Simulation summary

* Ge₃La₂Pd₂ (Cmcm): r²SCAN mean imaginary dielectric constant ε₂ due to interband transitions at wavelengths of 800 to 2500 nm 26
* Al₄S₇Sn (Pc): r²SCAN hydrostatic pressure coefficient of the energy gap -9.3 meV/GPa, calculated derivative of the band gap with respect to ln V 0.32 eV, hydrostatic bulk modulus 34.3 GPa
* tantalum diantimonide (TaSb₂) (C2/m), electrons in the conduction band: HSE06 + SOC absolute Seebeck coefficient S(T = 900 K) at doping level N = 1e+18 cm⁻³ -36 μV K⁻¹, absolute Seebeck coefficient S(T = 900 K) at doping level N = 1e+19 cm⁻³ -37 μV K⁻¹, absolute Seebeck coefficient S(T = 900 K) at doping level N = 1e+20 cm⁻³ -49 μV K⁻¹, absolute Seebeck coefficient S(T = 900 K) at doping level N = 1e+21 cm⁻³ -63 μV K⁻¹
* SrNbO2N (I4cm): r²SCAN ab-plane hole mass 12 m₀, hole effective mass along [001] 0.19 m₀
* Zn3P2S8 (P-4n2): r²SCAN max. EO coefficient r_ij 3.83 pm/V, maximum n³r 45.6 pm/V, largest electro-optic n³r normalised to the permittivity along the field 5.48 pm/V
* Mg2PtNpO8 (Cmmm): r²SCAN density of states at the Fermi level 0.25 per eV per atom
* Cl₆NaPuY (P-31c): r2SCAN+U per-atom electron population of the occupied Y(4d) states 1.3, mean energy of the filled yttrium 4d states measured from the valence band edge -6.26 eV, per-atom electron population of the occupied Pu(6d) states 0.8, mean energy of the filled plutonium 6d states measured from the valence band edge -6.13 eV, per-atom electron population of the occupied Pu(5f) states 6.0, mean energy of the filled plutonium 5f states measured from the valence band edge -0.37 eV
* As₂Au₂CaSr (P-3m1): r²SCAN (remark: metallic, and in good metals electrons carry most of the heat) K/G 1.92, longitudinal wave speed c_L 3.77 km/s, S-wave velocity V_S 2.09 km/s, mean acoustic wave velocity 2.33 km/s, T_D 242 K, amorphous limit of the lattice thermal conductivity 0.54 W/(m K)
* B₁₈CScSi₄ (C2/m): r2SCAN shifted to the HSE06 gap long-wavelength limit of the optical refractive index n_∞ 3.17, electronic part of the relative permittivity (ε_el) 10.1, real part of the complex refractive index at 589 nm 3.76, optical birefringence (λ → ∞) 0.131, Δn at 589 nm 0.147, direct absorption onset at α = 1 μm⁻¹ 1.92 eV
* B₂LaLuO₆ (P2₁/m): r²SCAN ρ 6.14 g/cm^3, energy relative to competing phases 50 meV/atom, E_coh 7.06 eV per atom
* GaZrSbO6 (P42nm): r²SCAN average on-site force constant of Ga 228 N/m, average on-site force constant of Zr 344 N/m, average on-site force constant of Sb 566 N/m, average on-site force constant of O 231 N/m
* K₀.₅Ag₀.₅Ta₀.₅Nb₀.₅O₃/potassium niobate interface, pseudomorphic on KNbO₃(001): a dielectric-dependent hybrid + SOC (remark: this method failed a lab check: barrier for electrons) conduction band lineup (second layer measured from the first layer) -0.370 eV
* Ba₂Se₇SrTh (Imm2): r2SCAN+rVV10 calculated direct gap E_g,dir with spin-orbit coupling included 0.93 eV
* FeNi₃ (111) (Pm-3m) deposited on antimony (0001) (R-3m): r2SCAN+rVV10 interface separation energy 1.75 J/m², shortest interatomic distance across the interface 2.56 angstrom, contact potential 0.85 eV
* HfVS3Te (P3m1), +1.5% biaxial strain in the (0001) plane: PBEsol+DMFT largest long-lived d-shell local moment in the paramagnetic state 1.276 μB, largest instantaneous d-shell magnetic moment 2.141 μB, m*/m_band 2.360
* AuMgSc (P6₃/mmc): r²SCAN Bader volume averaged over Sc sites 11.8 Å3, Bader volume averaged over Mg sites 7.2 Å3, Bader volume averaged over Au sites 39.7 Å3
* CaGa₄Pd (Cmcm): r²SCAN per-atom electron population of the occupied Pd(4d) states 9.3, Pd 4d-band center vs. E_F (occupied states) -3.88 eV, per-atom electron population of the occupied Ga(4s) states 1.2, Ga 4s-band center vs. E_F (occupied states) -6.10 eV, per-atom electron population of the occupied Ga(4p) states 2.2, Ga 4p-band center vs. E_F (occupied states) -3.23 eV
* Au₂TaTi₅ (P-4m2): PET-OMat-S (machine-learned potential) (remark: without LO-TO splitting) highest phonon wavenumber at q = 0 (without LO–TO splitting) 318 1/cm
* AgAuIn₃PtY₃ (P3), neutral interstitial Pt, cell size N_atoms = 27: r2SCAN+D3(BJ)-ATM DOS within ~0.4 eV of E_F 0.384 states/eV per atom
* Bi₄NiPt (P2₁/c): r2SCAN+rVV10 closest Ni–Bi contact distance 2.65 angstrom, closest Pt–Bi contact distance 2.77 angstrom
* Ag₃Au₄Ge (I4/mmm): r²SCAN Ag 4d contribution to N(E_F) in states per eV per Ag atom 0.043, Au 5d contribution to N(E_F) in states per eV per Au atom 0.085, Ge 4s contribution to N(E_F) in states per eV per Ge atom 0.062, Ge 4p contribution to N(E_F) in states per eV per Ge atom 0.58
* Ga2Al (P4/mmm): r²SCAN imaginary dielectric function ε_2 (interband only) at 0.5 eV 57, imaginary dielectric function ε_2 (interband only) at 0.75 eV 52, imaginary dielectric function ε_2 (interband only) at 1 eV 39, imaginary dielectric function ε_2 (interband only) at 1.25 eV 46, imaginary dielectric function ε_2 (interband only) at 1.5 eV 29, imaginary dielectric function ε_2 (interband only) at 2 eV 17
* GaN₄PZn₂ (I-4), Mg substitutional on Ga: r2SCAN with HSE06 band edges (remark: further charges may be stable) (0/-1) charge transition level above the VBM 0.44 eV, (0/-1) charge transition level below the CBM 3.44 eV
* Cs2NaAmF6 (Fm-3m): r²SCAN magnetic moment at the Am site 5.37 μB